First-principles data

Q: What does r2SCAN meta-GGA give for YPd2Si2 (space group I4/mmm)?
A: The unit cell volume (Z = 2) is 170.3 Å³.